Simulation summary

tetragonal TiSn2O4 (#135)
functional: CHGNet 0.3.0 (machine-learned potential)
cell volume: 442.2 Å³
number of atoms in the cell: 28
volume per atom: 15.79 Å³